{"compound": "Y₂Cu₄AuGa₃", "space_group": "P4̄m2, tetragonal", "method": "r²SCAN", "wavelength at the reflectance minimum [nm]": 410, "reflectivity at the dip wavelength [%]": 35}
{"compound": "KCaMnBr₅", "space_group": "C2/c, monoclinic", "method": "r2SCAN+U+rVV10", "average QTAIM atomic volume of K [Å^3]": 23.4, "average QTAIM atomic volume of Ca [Å^3]": 13.8, "average QTAIM atomic volume of Mn [Å^3]": 15.2, "average QTAIM atomic volume of Br [Å^3]": 43.2}
{"compound": "TiPt7", "space_group": "I4/mmm", "method": "r²SCAN", "reflectivity at 450 nm [%]": 64, "reflectivity at 550 nm [%]": 68, "reflectivity at 633 nm [%]": 70, "reflectivity at 650 nm [%]": 71}
{"compound": "AgCuFeF₆", "space_group": "C2/c, monoclinic", "method": "r2SCAN+U", "energy above hull (E_hull) [meV atom⁻¹]": 40, "ρ_calc [g/cm³]": 4.59}
{"compound": "CdIn₂Br₄", "space_group": "Pbam, orthorhombic", "method": "r2SCAN+rVV10", "effective mass of electrons [mₑ]": 0.57}
{"compound": "Co₅Al₂GeB₂", "space_group": "P4/mbm, tetragonal", "method": "r²SCAN", "aluminum electric field gradient (Vzz) [×10²¹ V/m²]": 1.42, "aluminum electric field gradient (EFG) asymmetry parameter": 0.51, "absolute value of the nuclear quadrupole coupling constant of aluminum [MHz]": 5.03, "highest ν_NQR(Al) [MHz]": 1.44, "germanium electric field gradient (Vzz) [×10²¹ V/m²]": 5.64, "germanium electric field gradient (EFG) asymmetry parameter": 0.00}
{"compound": "LaMnNiGe₂", "space_group": "I4̄m2, tetragonal", "method": "r²SCAN", "ε1 at 633 nm": 5.9, "imaginary part of the relative permittivity at 633 nm": 17}
{"compound": "NiAu3", "space_group": "P4/mmm", "system": "-1.5% biaxial strain in the (001) plane", "method": "GGA-PBEsol", "V/N [A^3/atom]": 15}